First-principles data

[r2SCAN+U] BiMnRuO6 (space group P42nm): Bi-site Vzz = -14.2 ×10²¹ V/m², asymmetry parameter of the electric field gradient at Bi = 0.62, absolute value of eQV_zz/h at the bismuth nucleus = 144 MHz, highest pure quadrupole resonance frequency of bismuth = 23.3 MHz, Mn-site Vzz = -6.66 ×10²¹ V/m², asymmetry parameter of the electric field gradient at Mn = 0.54
[DFT-r2SCAN] La2Co3Al9 (space group C2/c): La-site Vzz = 1.04 ×10²¹ V/m², asymmetry parameter of the electric field gradient at La = 0.48, absolute value of eQV_zz/h at the lanthanum nucleus = 5.17 MHz, highest pure quadrupole resonance frequency of lanthanum = 1.08 MHz
[DFT-r2SCAN] TaZr2La3N6 (space group #12): Zr-site Vzz = 3.06 ×10²¹ V/m², asymmetry parameter of the electric field gradient at Zr = 0.05, absolute value of eQV_zz/h at the zirconium nucleus = 13.0 MHz, highest pure quadrupole resonance frequency of zirconium = 3.91 MHz, Ta-site Vzz = 4.24 ×10²¹ V/m², asymmetry parameter of the electric field gradient at Ta = 0.35
[DFT-r2SCAN] Y2Fe2Co15 (space group R-3m): Y-site Vzz = 3.22 ×10²¹ V/m², asymmetry parameter of the electric field gradient at Y = 0.00, Fe-site Vzz = 0.67 ×10²¹ V/m², asymmetry parameter of the electric field gradient at Fe = 0.00
[DFT-r2SCAN] SnMgCa2N (space group #123): Ca-site Vzz = -5.46 ×10²¹ V/m², asymmetry parameter of the electric field gradient at Ca = 0.07, absolute value of eQV_zz/h at the calcium nucleus = 5.39 MHz, highest pure quadrupole resonance frequency of calcium = 1.15 MHz, Mg-site Vzz = -5.63 ×10²¹ V/m², asymmetry parameter of the electric field gradient at Mg = 0.00
[DFT-r2SCAN] Cu2V2Ca3P4 (space group #164): V-site Vzz = -3.58 ×10²¹ V/m², asymmetry parameter of the electric field gradient at V = 0.00, absolute value of eQV_zz/h at the vanadium nucleus = 4.50 MHz, highest pure quadrupole resonance frequency of vanadium = 0.965 MHz, Cu-site Vzz = 11.4 ×10²¹ V/m², asymmetry parameter of the electric field gradient at Cu = 0.00
[DFT-r2SCAN] ZnAu5Ag6 (space group #71): Zn-site Vzz = 2.30 ×10²¹ V/m², asymmetry parameter of the electric field gradient at Zn = 0.33, absolute value of eQV_zz/h at the zinc nucleus = 6.79 MHz, highest pure quadrupole resonance frequency of zinc = 2.00 MHz
[r2SCAN+rVV10] TaTlSe3 (space group #62): Tl-site Vzz = 6.41 ×10²¹ V/m², asymmetry parameter of the electric field gradient at Tl = 0.71, Ta-site Vzz = -5.58 ×10²¹ V/m², asymmetry parameter of the electric field gradient at Ta = 0.86, absolute value of eQV_zz/h at the tantalum nucleus = 427 MHz, highest pure quadrupole resonance frequency of tantalum = 84.4 MHz
[r2SCAN+rVV10] TiS2 (space group R-3m): Ti-site Vzz = -1.67 ×10²¹ V/m², asymmetry parameter of the electric field gradient at Ti = 0.00, absolute value of eQV_zz/h at the titanium nucleus = 9.99 MHz, highest pure quadrupole resonance frequency of titanium = 2.14 MHz, S-site Vzz = -1.33 ×10²¹ V/m², asymmetry parameter of the electric field gradient at S = 0.00
[r2SCAN+rVV10] Ba4RhAg (space group C2/c): Rh-site Vzz = 3.65 ×10²¹ V/m², asymmetry parameter of the electric field gradient at Rh = 0.83, Ag-site Vzz = 0.98 ×10²¹ V/m², asymmetry parameter of the electric field gradient at Ag = 0.53
[DFT-r2SCAN] BiIn3Hf12 (space group #123): Bi-site Vzz = -1.40 ×10²¹ V/m², asymmetry parameter of the electric field gradient at Bi = 0.00, absolute value of eQV_zz/h at the bismuth nucleus = 14.3 MHz, highest pure quadrupole resonance frequency of bismuth = 2.38 MHz
[DFT-r2SCAN] Ga2MoNb3C2 (space group #156): Mo-site Vzz = -1.14 ×10²¹ V/m², asymmetry parameter of the electric field gradient at Mo = 0.00, absolute value of eQV_zz/h at the molybdenum nucleus = 0.609 MHz, highest pure quadrupole resonance frequency of molybdenum = 0.183 MHz
[r2SCAN+U] CaEu3V4O12 (space group Pm): Ca-site Vzz = -2.30 ×10²¹ V/m², asymmetry parameter of the electric field gradient at Ca = 0.29, absolute value of eQV_zz/h at the calcium nucleus = 2.27 MHz, highest pure quadrupole resonance frequency of calcium = 0.482 MHz
[r2SCAN+rVV10] CsLiPtCl6 (space group P312): Cs-site Vzz = -8.93 ×10²¹ V/m², asymmetry parameter of the electric field gradient at Cs = 0.00, absolute value of eQV_zz/h at the cesium nucleus = 0.740 MHz, highest pure quadrupole resonance frequency of cesium = 0.159 MHz, Li-site Vzz = 0.026 ×10²¹ V/m², asymmetry parameter of the electric field gradient at Li = 0.00
[DFT-r2SCAN] BiRbCsF6 (space group #163): F-site Vzz = 11.2 ×10²¹ V/m², asymmetry parameter of the electric field gradient at F = 0.03
[DFT-r2SCAN] HgKBC3N3Cl (space group #14): K-site Vzz = 0.92 ×10²¹ V/m², asymmetry parameter of the electric field gradient at K = 0.99, absolute value of eQV_zz/h at the potassium nucleus = 1.34 MHz, highest pure quadrupole resonance frequency of potassium = 0.773 MHz
[r2SCAN+U] MnH2S2O8 (space group #14): Mn-site Vzz = 1.71 ×10²¹ V/m², asymmetry parameter of the electric field gradient at Mn = 0.30, absolute value of eQV_zz/h at the manganese nucleus = 13.6 MHz, highest pure quadrupole resonance frequency of manganese = 4.01 MHz, H-site Vzz = 3.13 ×10²¹ V/m², asymmetry parameter of the electric field gradient at H = 0.16
[DFT-r2SCAN] BaH2Te2O8 (space group #14): Ba-site Vzz = -9.27 ×10²¹ V/m², asymmetry parameter of the electric field gradient at Ba = 0.32, absolute value of eQV_zz/h at the barium nucleus = 52.9 MHz, highest pure quadrupole resonance frequency of barium = 26.9 MHz
[r2SCAN+rVV10] ordered GdOI0.5Br0.5 (space group #99): O-site Vzz = 0.62 ×10²¹ V/m², asymmetry parameter of the electric field gradient at O = 0.81, absolute value of eQV_zz/h at the oxygen nucleus = 0.385 MHz, highest pure quadrupole resonance frequency of oxygen = 0.105 MHz, I-site Vzz = -2.29 ×10²¹ V/m², asymmetry parameter of the electric field gradient at I = 0.00
[DFT-r2SCAN] AlFe2B2 MAB phase: B-site Vzz = -0.46 ×10²¹ V/m², asymmetry parameter of the electric field gradient at B = 0.55, absolute value of eQV_zz/h at the boron nucleus = 0.453 MHz, highest pure quadrupole resonance frequency of boron = 0.237 MHz
[DFT-r2SCAN] Sc2RuGa (space group P4/mmm): Sc-site Vzz = 2.22 ×10²¹ V/m², asymmetry parameter of the electric field gradient at Sc = 0.81, absolute value of eQV_zz/h at the scandium nucleus = 11.8 MHz, highest pure quadrupole resonance frequency of scandium = 2.35 MHz, Ru-site Vzz = -3.80 ×10²¹ V/m², asymmetry parameter of the electric field gradient at Ru = 0.00
[r2SCAN+rVV10] SnBeSb2 (space group #122): Sb-site Vzz = -30.8 ×10²¹ V/m², asymmetry parameter of the electric field gradient at Sb = 0.51, absolute value of eQV_zz/h at the antimony nucleus = 404 MHz, highest pure quadrupole resonance frequency of antimony = 116 MHz
[r2SCAN+rVV10] TaSe3 (space group #59): Ta-site Vzz = 5.98 ×10²¹ V/m², asymmetry parameter of the electric field gradient at Ta = 0.60, absolute value of eQV_zz/h at the tantalum nucleus = 458 MHz, highest pure quadrupole resonance frequency of tantalum = 94.5 MHz
[DFT-r2SCAN] PdRh9Ti2 (space group #123): Ti-site Vzz = -0.61 ×10²¹ V/m², asymmetry parameter of the electric field gradient at Ti = 0.00, absolute value of eQV_zz/h at the titanium nucleus = 3.64 MHz, highest pure quadrupole resonance frequency of titanium = 0.780 MHz, Pd-site Vzz = -2.52 ×10²¹ V/m², asymmetry parameter of the electric field gradient at Pd = 0.00